{"formula": "Cd2SeTe", "sg": "R3m, No. 160", "xc": "PBE+D3(BJ)", "lowest optical phonon frequency at Γ (imaginary shown as negative) [cm-1]": 26.95}
{"formula": "Na4Br3F", "sg": "Pm-3m, No. 221", "xc": "PET-OMAD-S (machine-learned potential)", "bulk elastic modulus [GPa]": 25}